First-principles data

DFT (r2SCAN) gives Ca4Zn (P-421c) a formation energy relative to the convex hull of 37 meV/atom, an E_coh per atom of 2.03 eV/atom, a D(EF) of 0.77 per eV per atom, a bare Sommerfeld coefficient of 9.10 mJ/(mol K²) and a volumetric mass density of 2.09 g/cm3. DFT (r2SCAN) gives Ru2Sb3Te (Pm) a formation energy relative to the convex hull of 58 meV/atom, an E_coh per atom of 4.02 eV/atom, a D(EF) of 0.19 per eV per atom, a bare Sommerfeld coefficient of 2.70 mJ/(mol K²), a volumetric mass density of 8.72 g/cm3 and a formation enthalpy with spin-orbit coupling of -0.269 eV/atom. DFT (r2SCAN) predicts that tetragonal Y2CoPd (P4/mmm) has a formation energy relative to the convex hull of 5 meV/atom, an E_coh per atom of 4.78 eV/atom, a D(EF) of 0.45 per eV per atom, a bare Sommerfeld coefficient of 4.24 mJ/(mol K²) and a volumetric mass density of 6.95 g/cm3. DFT (r2SCAN) predicts that orthorhombic Sr2Ga3Ge (Fmmm) has a formation energy relative to the convex hull of 0.0 meV/atom, an E_coh per atom of 3.31 eV/atom, a D(EF) of 0.22 per eV per atom, a bare Sommerfeld coefficient of 3.12 mJ/(mol K²) and a volumetric mass density of 5.02 g/cm3. DFT (r2SCAN) gives cubic K2ZrIrO6 (Fm-3m) a formation energy relative to the convex hull of 0.0 meV/atom, an E_coh per atom of 5.22 eV/atom, a D(EF) of 0.11 per eV per atom, a bare Sommerfeld coefficient of 2.6 mJ/(mol K²), a volumetric mass density of 5.89 g/cm3 and a formation enthalpy with spin-orbit coupling of -2.070 eV/atom. DFT (r2SCAN) predicts that orthorhombic ScHf2Pd4Ge4 (Immm) has a formation energy relative to the convex hull of 46 meV/atom, an E_coh per atom of 5.19 eV/atom, a D(EF) of 0.45 per eV per atom, a bare Sommerfeld coefficient of 11.7 mJ/(mol K²), a volumetric mass density of 9.96 g/cm3 and a formation enthalpy with spin-orbit coupling of -0.762 eV/atom. DFT (r2SCAN) gives orthorhombic CoCu14Al (Amm2) a formation energy relative to the convex hull of 53 meV/atom, an E_coh per atom of 3.94 eV/atom, a D(EF) of 0.32 per eV per atom, a bare Sommerfeld coefficient of 12.0 mJ/(mol K²) and a volumetric mass density of 8.76 g/cm3. DFT (r2SCAN) gives orthorhombic Ca2Zn4Al3 (Cmce) a formation energy relative to the convex hull of 95 meV/atom, an E_coh per atom of 2.55 eV/atom, a D(EF) of 0.34 per eV per atom, a bare Sommerfeld coefficient of 7.20 mJ/(mol K²) and a volumetric mass density of 4.10 g/cm3. DFT (r2SCAN) gives ZrPd5Si (P4/mmm) a formation energy relative to the convex hull of 0.0 meV/atom, an E_coh per atom of 5.20 eV/atom, a D(EF) of 0.25 per eV per atom, a bare Sommerfeld coefficient of 4.06 mJ/(mol K²) and a volumetric mass density of 9.86 g/cm3. r2SCAN+rVV10 predicts that Ta2CSeS (P3m1) has a formation energy relative to the convex hull of 6 meV/atom, an E_coh per atom of 7.03 eV/atom, a D(EF) of 0.19 per eV per atom, a bare Sommerfeld coefficient of 2.25 mJ/(mol K²), a volumetric mass density of 9.70 g/cm3 and a formation enthalpy with spin-orbit coupling of -0.994 eV/atom. DFT (r2SCAN) gives orthorhombic SrNi2Zn3 (Cmcm) a formation energy relative to the convex hull of 0.0 meV/atom, an E_coh per atom of 2.85 eV/atom, a D(EF) of 0.42 per eV per atom, a bare Sommerfeld coefficient of 5.94 mJ/(mol K²) and a volumetric mass density of 6.59 g/cm3. DFT (r2SCAN) gives tetragonal V2Pt3 (I4/mmm) a formation energy relative to the convex hull of 29 meV/atom, an E_coh per atom of 5.89 eV/atom, a D(EF) of 0.65 per eV per atom, a bare Sommerfeld coefficient of 7.65 mJ/(mol K²), a volumetric mass density of 15.83 g/cm3 and a formation enthalpy with spin-orbit coupling of -0.599 eV/atom.